Na3Pr2YO6 (space group C2/c, monoclinic) | HSE06 hybrid DFT (remark: 4f levels left out) | calculated smallest direct gap: 5.51 eV
PbCdUO6 (space group Cmmm, orthorhombic) | HSEsol | calculated smallest direct gap: 1.80 eV | crystal density: 8.72 g cm⁻³ | E_hull (compound itself excluded from the hull): 34 meV per atom
SrVO3 (space group P-1, triclinic) | r²SCAN+U | calculated smallest direct gap: 1.69 eV
Ba2MnPaS5 (space group Cmc21, orthorhombic) | HSE06 hybrid DFT | calculated smallest direct gap: 1.63 eV
VO2F (space group P1, triclinic) | HSE06 hybrid DFT | calculated smallest direct gap: 3.00 eV | bandgap calculated with spin–orbit coupling (SOC): 2.96 eV
Na2Co(CO3)2 (space group P-1) | HSE06 hybrid DFT | calculated smallest direct gap: 4.82 eV
Rb2ErPuTe4 (space group P2/m, monoclinic) | HSE06 hybrid DFT (remark: 4f levels left out) | calculated smallest direct gap: 1.97 eV
Sr2LaRuO6 (space group C2/m, monoclinic) | HSE06 hybrid DFT | calculated smallest direct gap: 2.65 eV
Cs3Mo2I9 (space group P63/mmc, hexagonal) | HSE06 hybrid DFT | calculated smallest direct gap: 2.74 eV
Ba3CrNp2O9 (space group P-3m1, trigonal) | HSE06 hybrid DFT | calculated smallest direct gap: 2.10 eV
KLiPu2S4 (space group Cmcm) | HSE06 hybrid DFT | calculated smallest direct gap: 1.57 eV
PaHIBr (space group R3m) | HSE06 hybrid DFT | calculated smallest direct gap: 0.29 eV